r²SCAN, with independent particles predicts that W2ReC3 (No. 194) has an extinction coefficient k of the film at 365 nm of 2.29 and a real part of the film's complex refractive index at 365 nm of 3.28.